First-principles data

PBEsol predicts that Sr2PdSe3 in Immm has a lowest optical phonon at the zone centre (negative if imaginary) of -64.63 cm⁻¹. r2SCAN+D4 predicts that LaAsTe in P21/m has a density of 6.46 g/cm³ and an energy above competing phases of 17 meV/atom. r2SCAN+rVV10 with independent particles and HSE06's gap gives MnPO3F in P63mc (gap: HSE06, wavelength: 589, thickness: 500) a spread of the onset of absorption between polarisations of 0.29 eV, an absorption coefficient at 589 nm of 0.00 per μm, an electronic permittivity by independent particles of 2.61 and a Abbe number of 67.0. r2SCAN+D4 predicts that BiGe3Te2 in R-3m has a net magnetic moment of 0.00 μB per atom. r2SCAN predicts that YZrNbH3 in P4/nmm has a net magnetic moment of 0.00 μB per atom. r2SCAN gives TaRe2Al in Fm-3m a calculated band gap of 0.00 eV. PBEsol+DMFT at 600 K gives Sr2CrRuO6 in I4/m (double counting: following, kelvin: 600) a magnetic ions' share of the states at the poorer edge of the gap by DMFT, taken as 0 if there is no gap or a wide band sets it of 46 %. r2SCAN gives NaV2Se4 in P21/m a density of 4.53 g/cm³, an energy above competing phases of 11 meV/atom, a cohesive energy of 3.96 eV/atom and a states at Fermi level of 0.08 per eV per atom.